| crystal | symmetry | case | method | remark | result |
|---|---|---|---|---|---|
| cubic lanthanum sesquioxide | - | temperature: 600 | DFT-r2SCAN | - | c-axis κ_lat at 600 K from first-principles Boltzmann transport (r²SCAN) 3.42 W m⁻¹ K⁻¹ |
| CaEuO2H2Br2 | No. 156 | - | r²SCAN+SOC | - | spin part of the magnetisation 0.55 T |
| Pd3P4S2 | Pbca | - | HSE06+D3 | - | total magnetic moment per atom 0.00 μ_B/atom |
| Mn2AuS4 (manganese gold sulfide) | No. 227 | - | DFT-r2SCAN | - | average Bader volume of Mn 9.9 Å³; average Bader volume of Au 23.5 Å³; average Bader volume of S 22.0 Å³ |
| Ta2V4Ga3C3 (tantalum vanadium gallium carbide) | No. 15 | - | DFT-r2SCAN | - | Ta 5d partial density of states at the Fermi level per eV per Ta atom 0.55; V 3d partial density of states at the Fermi level per eV per V atom 1.17; Ga 4s partial density of states at the Fermi level per eV per Ga atom 0.008; Ga 4p partial density of states at the Fermi level per eV per Ga atom 0.14; C 2p partial density of states at the Fermi level per eV per C atom 0.054 |
| P4/nmm AgLaOS(001) on P-3m1 La2O3(0001) | - | - | r²SCAN+rVV10 | - | work of separation 0.808 J/m²; shortest interatomic distance across the interface 2.24 angstrom |
| CrFeB | Ima2 | - | DFT-r2SCAN | - | V/N 9.2 Å³ per atom |
| NbNiB2 | Pnma | - | r²SCAN+SOC | The undoped crystal's own electrons and holes change the coefficient by 10 μV/K or more up to 10²¹ per cm³ at 300 K, up to 10²¹ at 600 K and up to 10²¹ at 900 K, and the second set's often at heavier doping and lower temperature too. Those values, of which some even have their sign reversed, hang on the overlap, and on giving electrons and holes the same relaxation time. r2SCAN can close a real gap | undoped a-axis Seebeck coefficient at 900 K -13 μV/K; Seebeck tensor component Sbb at 300 K without doping -1 μV/K |
| Sc6C2ON2 | No. 12 | - | DFT-r2SCAN | - | mean Bader charge on scandium atoms 1.71 e; mean Bader charge on carbon atoms -2.17 e; mean Bader charge on oxygen atoms -1.49 e; mean Bader charge on nitrogen atoms -1.94 e |
| vigezzite (calcium metaniobate) | - | H_i | r²SCAN, against HSE06's band edges | - | defect donor level below the conduction band edge 0.42 eV; acceptor transition level relative to the valence band maximum 4.39 eV; deepest defect energy level (above the VBM or below the CBM, whichever is closer) 0.42 eV; E_f(H_i⁺) at the VBM referenced to H2(g) -2.98 eV |
| intermetallic Tm3Re | No. 62 | - | DFT-r2SCAN | - | density 11.42 g/cm3; density of states at the Fermi energy 0.782 per eV per atom |
| monoclinic zirconium(IV) oxide | No. 14 | F_O-V_Zr | DFT-r2SCAN | F_O–v_Zr can rearrange into a lower defect; v_Zr can rearrange into a lower defect | binding energy (F_O^+1 + V_Zr^-4 -> (F_O-V_Zr)^-3, isolated defects minus complex) 1.57 eV |
| BaAu2As2 (barium gold arsenide) | No. 11 | - | DFT-r2SCAN | - | per-atom electron population of the occupied As(4p) states 4.0; centre of gravity of the occupied As 4p states with respect to the Fermi energy -3.32 eV |
| intermetallic YSc15Zr4 | No. 123 | - | DFT-r2SCAN | - | total magnetic moment per atom 0.00 μ_B/atom |
| Ag2KAsSe3S | No. 8 | - | r²SCAN+rVV10 shifted to the HSE06 gap | - | computed offset of the absorption onset above the band gap 0.77 eV; photon energy hν at the 10 per micron onset of direct absorption 2.27 eV; α_dir(589 nm) 4.5 per μm; photovoltaic efficiency limit of a 0.5 μm film from direct optical transitions 14.1 % |
| FePO4 | P63mc | - | r²SCAN+U | - | total magnetic moment per atom 0.00 μ_B/atom |
| Ba5SrO6 (barium strontium oxide) | No. 12 | (131) facet, terminated by Ba5SrO6 over Ba5SrO6 | DFT-r2SCAN | - | surface energy σ 0.42 J/m² |
| SnZnCu2Se3S | No. 1 | V_Sn | DFT-HSE06 | - | trap level Et − Ev (+2/+1) 0.07 eV; trap depth Ec − Et (+2/+1) 0.84 eV |
| CuGaTeSe | Cc | - | r²SCAN+SOC | The undoped crystal's own electrons and holes change the coefficient by 10 μV/K or more up to 10¹⁹ per cm³ at 900 K, and the second set's often at heavier doping and lower temperature too. Those values hang on the gap, and on giving electrons and holes the same relaxation time. r2SCAN usually makes a gap too narrow. HSE06 gives these bands a gap of 1.26 eV | smallest eigenvalue of the σ/τ tensor at zero doping and 300 K 6e-06 ×10¹⁸ per Ω m s; smallest eigenvalue of the σ/τ tensor at zero doping and 600 K 0.0071 ×10¹⁸ per Ω m s; smallest eigenvalue of the σ/τ tensor at zero doping and 900 K 0.094 ×10¹⁸ per Ω m s |
| silver(I) sulfite (Ag2SO3) | No. 14 | Cl_O, 4e site (0.31, 0.69, 0.47) | r²SCAN with HSE06 band edges | further charges may be stable | trap level Et − Ev (+1/0) 1.51 eV; trap depth Ec − Et (+1/0) 2.00 eV; trap level Et − Ev (0/−1) 2.24 eV; trap depth Ec − Et (0/−1) 1.27 eV |
| Mg8TiSi3S16 | Pm | - | DFT-HSE06 | - | computed minimum direct band gap 3.306 eV |
| YRu2RhC (yttrium ruthenium rhodium carbide) | No. 123 | - | DFT-r2SCAN | - | heat of formation -0.33 eV per atom |
| K2MnH5 (potassium manganese hydride) | No. 123 | - | DFT-HSE06 | - | computed energy gap 2.01 eV |
| CdSe2O5 | No. 15 | - | DFT-HSE06 | - | computed direct band gap 4.71 eV; computed band gap including spin-orbit coupling 4.59 eV |